DFT results

formula  symmetry  functional  result  lab value
AgBiCl6  R-3  HSE  theoretical minimum direct band gap 0.21 eV  -
Ba2CoTeO6  I4/mmm, no. 139  r²SCAN  theoretical minimum direct band gap 1.19 eV  -
Li2PdO2  Immm  HSE  theoretical minimum direct band gap 3.73 eV  -
HBO2  P212121  GGA-PBE  theoretical minimum direct band gap 6.80 eV  -
SrInCrO4  Pnma, no. 62  HSE  theoretical minimum direct band gap 3.88 eV  -
LuBr3  R-3  HSE06+D3  theoretical minimum direct band gap 5.39 eV; crystal density 5.42 g/cm3; energy relative to competing phases -378 meV atom⁻¹  density 5.17 g/cm³ (given as specific gravity)
Cs2Zn3S4  P2/c  HSE  theoretical minimum direct band gap 3.89 eV; crystal density 4.15 g/cm3  Cs2Zn3S4 (Cs2Mn3S4 type, Ibam): density 4.22 g/cm³ (directly measured density)
LiCu2AlP2  Ibam, no. 72  vdW-DF3-opt2  theoretical minimum direct band gap 0.96 eV  -
Mg3CdSe4  P-43m, no. 215  HSE  theoretical minimum direct band gap 3.03 eV  -
Cs2PtI4  P4_2/mnm, no. 136  HSE  theoretical minimum direct band gap 2.37 eV  -
Na2PtC2  P-3m1  HSE  theoretical minimum direct band gap 1.00 eV  -
Cs2Pd3Se4  Fmmm, no. 69  r²SCAN+rVV10  theoretical minimum direct band gap 1.30 eV  -